Zr2SnN (R-3m) by PET-MAD-S 1.6 (machine-learned potential) => conventional cell volume (hexagonal axes, Z = 3) 209.3 Å³
LaRuNAs (P4/nmm) by DFT-PBEsol => volume of the unit cell (Z = 2) 135.5 Å³
Cs2Cu3SnF12 (R-3m) by r2SCAN+rVV10 => unit cell volume (hexagonal axes, Z = 3) 871.6 Å³
Li5MnCl7 (P2/m) by r2SCAN+U+rVV10 => unit cell volume (26 atoms) 486.2 Å³, volume per atom 18.70 Å³
Pb3Fe2O4Cl2 (I4/mmm) by PET-OMat-S (machine-learned potential) => unit cell volume 394.8 Å³, number of formula units Z 2, volume per atom 17.94 Å³
AgSmS2 (R-3m) by MACE-MPA-0 (machine-learned potential) => cell volume (hexagonal axes, 12 atoms) 268.0 Å³
Nb15V (Cmmm) by DFT (r2SCAN) => cell volume V 566.4 Å³, number of atoms in the cell 32
In3As2Sb (Cm) by SevenNet-l3i5 (machine-learned potential) => conventional cell volume (Z = 4) 764.2 Å³, volume per atom 31.84 Å³
ScZrP2 (R-3m) by DFT-PBEsol => unit-cell volume (hexagonal axes) 215.2 Å³, number of formula units Z 3, volume per atom 17.93 Å³
Mg2TiGeSe6 (R3) by vdW-DF-cx => unit cell volume (hexagonal axes, 30 atoms) 690.8 Å³, volume per atom 23.03 Å³
NaAsS2 (P21/c) by r2SCAN+rVV10 => cell volume V 363.5 Å³, number of formula units Z 4
AuAlSe2 (Cc) by DFT (r2SCAN) => cell volume V 394.4 Å³, number of formula units Z 4